DFT results

Ti4AsN2 (Cmcm) was studied in DFT-r2SCAN, where its volume equals 12.3 Å³/atom.

Mn3Cr5Fe3Si5 (R3m) (+3% biaxial strain in the (0001) plane, other dimensions held) was studied in DFT-r2SCAN (remark: doubtful), where its mean distance to the nearest neighbour equals 2.449 Å, its shortest distance from Si to its first shell of neighbours equals 2.375 Å and its longest distance from Si to its first shell of neighbours equals 2.997 Å.

Ba2MgIrO6 (Fm-3m) was studied in r2SCAN and HSE06, where its strongest infrared line equals 600 cm-1, its strongest infrared line's intensity equals 3377 km/mol, its total infrared intensity equals 9172 km/mol and its highest polar longitudinal frequency equals 700 cm-1.

copper(I) sulfate (C2/c) was studied in DFT-r2SCAN, where its bulk modulus equals 31 GPa.

β-Al0.75In0.25GaO3/β-(In0.125Ga0.875)2O3, (−201) orientation, at the in-plane lattice constant of β-Al0.75In0.25GaO3 was studied in a dielectric-dependent hybrid with spin–orbit coupling (remark: this method failed a lab check: barrier for holes), where its hole barrier from the first layer into the second equals -0.109 eV.

LaPtAg2 (Cmcm) was studied in DFT-r2SCAN, where its states at the Fermi level equals 0.37 per eV per atom.

The 237Np Mössbauer resonance in GaNpO4(OH)2 (P-1) was studied in DFT-r2SCAN, where its isomer shift against NpAl2 (Np) equals -78 mm/s, its quadrupole coupling (Np) equals -113.12 mm/s, its field gradient Vzz (Np) equals -57.8 ×10²¹ V/m² and its field gradient's asymmetry (Np) equals 0.41.

Within DFT-r2SCAN, Zn2InTaN4 (Pmn21) is found to have a spontaneous polarisation of 120 μC/cm², a switching barrier upper bound of 142 meV/atom, a polar well depth upper bound of 142 meV/atom, an ideal switching field upper bound of 29.0 MV/cm and a non-polar reference's energy above the crystal of 142 meV/atom.